When BaMn2V2O8 in R-3, No. 148 is calculated with r²SCAN+U, the conventional cell volume (hexagonal axes) is 519.5 Å³, the number of formula units Z is 3 and the volume per atom is 13.32 Å³.

When ZnZrRh in P4/nmm, No. 129 is calculated with MACE-MPA-0 (machine-learned potential), the volume of the conventional unit cell is 100.2 Å³ and the number of atoms in the cell is 6.

We ran rigid-ion Morse (force field) on SnGeO4 in Pnc2, No. 30 and found that its cell volume V is 127.5 Å³, its number of formula units Z is 2 and its volume per atom is 10.63 Å³.

We ran r2SCAN on Zr3Co in Pnma, No. 62 and found that its cell volume V (16 atoms) is 322.1 Å³.

We ran r2SCAN on Ga2GeO5 in P6/m, No. 175 and found that its volume of the unit cell is 628.8 Å³ and its number of atoms in the cell is 48.

We ran PET-OMat-S (machine-learned potential) on Rb2CaSn2Se4 in C2/m and found that its volume of the conventional unit cell (Z = 2) is 600.6 Å³.

When W5Ge in Cmmm, No. 65 is calculated with BEEF-vdW, the unit-cell volume is 191.1 Å³, the number of atoms in the cell is 12 and the volume per atom is 15.92 Å³.

When Sn4CdTe5 in I4/m, No. 87 is calculated with HISS, the conventional cell volume (20 atoms) is 621.8 Å³.

When La2PNSe4 in P21, No. 4 is calculated with r²SCAN+rVV10, the unit cell volume is 386.1 Å³, the number of formula units Z is 2 and the volume per atom is 24.13 Å³.

We ran PBEsol on Sr2Ta2O7 (strontium pyrotantalate) in C2/m, No. 12 and found that its volume of the unit cell (22 atoms) is 387.2 Å³ and its volume per atom is 17.60 Å³.

We ran PBEsol on Cd2Hg2SeTe3 in Pm and found that its unit cell volume is 263.6 Å³, its number of atoms in the cell is 8 and its volume per atom is 32.95 Å³.

When Li2AgGe in R-3m, No. 166 is calculated with SevenNet-l3i5 (machine-learned potential), the unit cell volume (hexagonal axes) is 747.5 Å³ and the number of atoms in the cell is 48.